Simulation summary

stannite-type Cu2CoSnS4 was studied in OFR2, where its spin magnetic moment μ_S on the cobalt atom equals 2.06 Bohr magnetons.

Within DFT (PBE), C15 HfCo2 is found to have a spin magnetic moment μ_S on the cobalt atom of 0.74 Bohr magnetons.